Computed values

Task: estimate the r2SCAN+rVV10 result for tetragonal Cu₂ZnGeSe₄(101) deposited on cubic CuI(110).
Answer: work per unit area to separate the interface into two free surfaces 0.454 J/m², shortest film–substrate distance 2.38 Å and interface dipole barrier 0.110 eV

Q: What does r2SCAN+rVV10 give for rhombohedral MgTiO₃(101̄4) deposited on cubic InP(110)?
A: The work per unit area to separate the interface into two free surfaces is 0.642 J/m², the shortest film–substrate distance is 2.16 Å and the interface dipole barrier is -0.421 eV.

Q: What does r2SCAN+rVV10 give for Im-3m Fe(110) on Fm-3m La(111)?
A: The work per unit area to separate the interface into two free surfaces is 3.17 J/m², the shortest film–substrate distance is 2.73 Å and the contact potential across the interface is 1.45 eV.

Q: What does r2SCAN+rVV10 give for orthorhombic LaYO₃(100) deposited on rock-salt NiO(100)?
A: The work per unit area to separate the interface into two free surfaces is 1.22 J/m², the shortest film–substrate distance is 1.99 Å and the interface dipole barrier is -0.36 eV.

Q: What does r2SCAN+rVV10 give for rhombohedral La₄Ti₃O₁₂(101̄4) deposited on cubic AlAs(100)?
A: The work per unit area to separate the interface into two free surfaces is 1.95 J/m², the shortest film–substrate distance is 1.73 Å and the interface dipole barrier is -2.68 eV.

Q: What does r2SCAN+rVV10 give for CrB-type NiB(010) deposited on cubic Hg₃S₂Cl₂(100) (remark: this method failed a lab check: work of separation)?
A: The work per unit area to separate the interface into two free surfaces is 0.97 J/m².

Task: estimate the r2SCAN+rVV10 result for cubic YIr₂(100) deposited on tetragonal Sr₃Ti₂O₇(001) (remark: this method failed a lab check: work of separation).
Answer: work per unit area to separate the interface into two free surfaces 1.79 J/m²

Task: estimate the r2SCAN+rVV10 result for cubic Ta₃Al₂C(100) deposited on cubic TiN(100).
Answer: work per unit area to separate the interface into two free surfaces 3.12 J/m², shortest film–substrate distance 1.97 Å and contact potential across the interface 1.39 eV

Q: What does r2SCAN+rVV10 give for tetragonal PbTiO₃(100) deposited on cubic TiCoSb(110)?
A: The work per unit area to separate the interface into two free surfaces is 1.69 J/m², the shortest film–substrate distance is 1.93 Å and the interface dipole barrier is -0.55 eV.

Task: estimate the r2SCAN+rVV10 result for tetragonal InGaSb₂(100) [zincblende (110)] deposited on cubic PbSe(100).
Answer: work per unit area to separate the interface into two free surfaces 0.50 J/m² and shortest film–substrate distance 2.77 Å

Q: What does r2SCAN+rVV10 give for cubic CsAu(110) deposited on monoclinic ZrS₃(001)?
A: The work per unit area to separate the interface into two free surfaces is 0.32 J/m², the shortest film–substrate distance is 3.27 Å and the interface dipole barrier is -0.84 eV.

Task: estimate the r2SCAN+rVV10 result for Fm-3m LiBr(100) on Pca21 CoAsS(010).
Answer: work per unit area to separate the interface into two free surfaces 0.63 J/m², shortest film–substrate distance 2.44 Å and interface dipole barrier -1.09 eV